Calculated properties

compound & symmetry & theory & result \\
\hline
rhombohedral Ag1 Cl3 K1 & R-3c & PET-OMat-S (machine-learned potential) & unit-cell volume (hexagonal axes) 795.2 Å³; number of atoms in the cell 30 \\
orthorhombic In1 Sn6 Sr2 & Immm & r2SCAN & unit-cell volume 566.5 Å³; number of formula units Z 2 \\
Cs2PtIrO6 & P-3m1 & r2SCAN & unit-cell volume (Z = 1) 187.1 Å³ \\
hexagonal B2 Ir3 U1 & P6/mmm & PBE & unit-cell volume (6 atoms) 81.42 Å³; volume per atom 13.57 Å³ \\